{"formula": "iron monosilicide (FeSi)", "sg": "Fm-3m, #225", "xc": "DFT (LDA)", "remark": "not the ground state; doubtful", "conventional cell volume [Å³]": 95.74, "number of formula units Z": 4}